DFT results

Li3ClI2 (space group Imm2), biaxially strained by +0.75% in the (001) plane
functional: GGA-PBEsol
remark: without LO-TO splitting
ω_max(Γ): 358 cm⁻¹

Mg30NiAlO32 (space group P4/mmm)
functional: HSE06 hybrid DFT
calculated energy gap: 2.65 eV

AlAuNb (space group P6_3/mmc)
functional: r2SCAN meta-GGA
11 component of the elastic stiffness tensor in Voigt notation: 281 GPa
12 component of the elastic stiffness tensor in Voigt notation: 137 GPa
13 component of the elastic stiffness tensor in Voigt notation: 106 GPa
33 component of the elastic stiffness tensor in Voigt notation: 236 GPa
44 component of the elastic stiffness tensor in Voigt notation: 79.8 GPa

HfCrNaS4 (space group P2/m)
functional: r2SCAN meta-GGA
formation enthalpy: -1.51 eV/atom

Ni14TaSi (space group P4/mmm)
functional: r2SCAN meta-GGA
cohesive energy Ec including the spin-orbit interaction: 4.89 eV/atom

Al8Mn4Th (space group I4/mmm)
functional: r2SCAN meta-GGA
density ρ: 5.34 g/cm³
energy above the convex hull of competing phases: -5 meV per atom
cohesive energy: 4.01 eV/atom
D(EF): 0.44 per eV per atom

Ga3Pd4NiLa2 (space group P-4m2)
functional: r2SCAN meta-GGA
real permittivity ε′ at 633 nm: -9.1
imaginary part of the relative permittivity at 633 nm: 14

RuNb4Ta5 (space group P4/mmm)
functional: r2SCAN meta-GGA
rigidity modulus: 58.4 GPa
Young's modulus: 160 GPa
Poisson's ratio (μ): 0.37
density ρ: 13.1 g/cm³
bulk modulus under hydrostatic loading: 204 GPa
Ranganathan–Ostoja-Starzewski anisotropy index: 0.05

Th6Mn23-type Zr6Fe23 (space group Fm-3m)
functional: r2SCAN meta-GGA
magnetic moment on the zirconium atom: -0.66 Bohr magnetons

BaFe(PO4)2 (space group C2/m)
functional: r2SCAN+U
remark: metallic, and in good metals electrons carry most of the heat
K/G: 1.66
vl: 5.22 km s⁻¹
transverse acoustic velocity: 3.02 km s⁻¹
average sound speed v_avg: 3.35 km s⁻¹
Debye characteristic temperature: 419 K
minimum lattice contribution to the thermal conductivity: 1.1 W/(m K)

TiHf3O8 (space group P-1), Ti self-interstitial (Ti_i)
functional: HSE06 hybrid DFT
charge-state transition level (+3/+4) referenced to the VBM: 2.05 eV
charge-state transition level (+3/+4) under the CBM: 2.61 eV
charge-state transition level (+2/+3) referenced to the VBM: 2.99 eV
charge-state transition level (+2/+3) under the CBM: 1.67 eV

double perovskite MoZnBa2O6
functional: r2SCAN meta-GGA
rigidity modulus: 62.9 GPa
Young's modulus: 164 GPa
Poisson's ratio (μ): 0.31
density ρ: 6.62 g/cm³
bulk modulus under hydrostatic loading: 141 GPa
Ranganathan–Ostoja-Starzewski anisotropy index: 0.94